First-principles data

orthorhombic Na2AuSb (Cmcm), barium on the gold site, in the growth that favours it most | r2SCAN+rVV10 with HSE06 band edges (remark: further charges may be stable) | formation energy in the +1 charge state with the Fermi level at the valence band maximum 1.77 eV | formation energy in the 0 charge state with the Fermi level at the valence band maximum 2.43 eV
SrCaFeSnO6 (F-43m) | r2SCAN+U | Im ε_inter at ħω = 0.5 eV 24 | Im ε_inter at ħω = 0.75 eV 7.8 | Im ε_inter at ħω = 1 eV 3.6 | Im ε_inter at ħω = 1.25 eV 5.3 | Im ε_inter at ħω = 1.5 eV 3.4 | Im ε_inter at ħω = 2 eV 1.4
orthorhombic Ca2PuO4 (Pbam) | DFT (r2SCAN) | electron effective mass along the c axis 8.5 mₑ | electron mass parallel to the b-axis 18 mₑ | a-axis electron effective mass 43 mₑ
Ca2Pd5Si3 (Ibam) | DFT (r2SCAN) | R(450 nm) 49 % | R(550 nm) 61 % | R(633 nm) 69 % | R(650 nm) 69 %
hexagonal BaIn2Sn3 (P6/mmm) | DFT (r2SCAN) | R(450 nm) 72 % | R(550 nm) 75 % | R(633 nm) 77 % | R(650 nm) 77 %
rock-salt potassium fluoride | DFT-LDA | optical dielectric constant 2.10; vs experiment: electronic permittivity 1.85 (square of refractive index)
orthorhombic Sc4AsTe3 (Cmmm) | Eliashberg theory (on r2SCAN's linear response, with PBEsol's spin-orbit correction) | electronic heat capacity coefficient calculated with r2SCAN, after any correction for spin-orbit interaction 13.83 mJ/(mol K²) | anisotropic Eliashberg Tc with the r2SCAN functional (incl. SOC correction, if any) 0.0 K | λ_e-ph 0.31 | T_c (iso. Eliashberg, r2SCAN, incl. any SOC correction) 0.0 K | λ⟨ω²⟩ (r2SCAN, with any SOC correction) 107 meV² | logarithmic average phonon frequency ω_log in r2SCAN, including any spin-orbit correction 15.5 meV
hexagonal Te2Se (P6_3mc), bromine on the selenium site, in the growth that favours it most | r2SCAN+rVV10 with HSE06 band edges | formation energy in the +1 charge state with the Fermi level at the valence band maximum 0.06 eV | formation energy in the 0 charge state with the Fermi level at the valence band maximum 0.86 eV | formation energy in the -1 charge state with the Fermi level at the valence band maximum 2.00 eV
I41/amd In2S3(001) on P-421m BaSe3(001) | r2SCAN+rVV10 with HSE06 band edges | E_v(In2S3) - E_v(BaSe3) 0.30 eV | E_c(In2S3) - E_c(BaSe3) 0.37 eV
triclinic K2In2IBr5 (P1) | hybrid DFT (HSE06) | elastic Debye temperature θ_D 113.4 K
Rb2Hg3S4 (Ibam), La on Hg's site, site 8g at 0 0.34 0.25 | DD-RSH-CAM | (+2/+1) thermodynamic transition level above the valence band edge 0.32 eV | (+2/+1) thermodynamic transition level below the conduction band edge 3.07 eV
Chevrel-phase KMo6S8 | DFT (r2SCAN) | formation energy -0.90 eV atom⁻¹